DFT results

[DFT (r2SCAN)] TiBeC (space group P6_3/mmc): conventional cell volume (Z = 2) = 51.78 Å³
[vdW-DF3-opt1] V2MoCrN4 (space group P-6m2): conventional cell volume (8 atoms) = 69.94 Å³